formula	space group	system	theory	remark	result
In2GaAl2N5	R3m	-	r2SCAN	without LO-TO splitting	highest zone-center phonon frequency 809 cm⁻¹
CaYS2	P63/mmc	-	r2SCAN	-	mean Bader charge (Ca) 1.42 e; mean Bader charge (Y) 1.82 e; mean Bader charge (S) -1.62 e
trigonal GaBAs2	P3m1	(0001) in-plane biaxial strain of -1.2%	r2SCAN	without LO-TO splitting	highest zone-center phonon frequency 640 cm⁻¹
MgZrAu4	Cmmm	-	r2SCAN	-	states at the Fermi level 0.33 per eV per atom
monoclinic SnIF	P21	-	r2SCAN	-	bulk modulus 10 GPa
F-43m GaAs(100) on I-42d ZnSiAs2(100), fit 3	-	-	r2SCAN+rVV10 with HSE06 band edges	not checked against measurements	valence offset (film less substrate) 0.12 eV; conduction offset (film less substrate) -0.27 eV
tetragonal Y5Pd4Al	P4/mmm	-	r2SCAN	-	absorption of a small sphere in water (400 to 700 nm) 27 μm²/μm³; absorption of a small sphere in water (700 to 1350 nm) 7.4 μm²/μm³
monoclinic Na3In2GaO6	C2/m	-	r2SCAN shifted to the HSE06 gap	-	refractive index at long wavelengths 1.84; electronic permittivity 3.37; refractive index at 589 nm 1.87; birefringence at long wavelengths 0.080; birefringence at 589 nm 0.086; Abbe number 33
monoclinic In4Al2NSbAs4	Pm	+1.5% axial strain in the [100] direction	r2SCAN	-	lowest optical phonon at the zone centre (negative if imaginary) 37.05 cm⁻¹
tetragonal CuInSiS4	I-4	H interstitial defect, growth conditions giving the lowest defect formation energy	r2SCAN with HSE06 band edges	-	formation energy with Fermi level at valence band top (charge +1) 0.13 eV; formation energy with Fermi level at valence band top (charge -1) 3.90 eV
Ba2CaBi2	Cmc21	-	r2SCAN+SOC	The undoped crystal's own electrons and holes change the coefficient by 10 μV/K or more up to 10¹⁸ per cm³ at 900 K, and the second set's often at heavier doping and lower temperature too. Those values hang on the gap, and on giving electrons and holes the same relaxation time. r2SCAN usually makes a gap too narrow	undoped Seebeck coefficient with scattering by density of states (600 K) -608 μV/K; undoped Seebeck coefficient with scattering by density of states (900 K) -430 μV/K
monoclinic ZnVTeO6	C2/c	-	r2SCAN	-	hole mass (along b) 4.0 m_e; hole mass (at 8° from a) 12 m_e; hole mass (at 8° from the normal to the ab plane) 14 m_e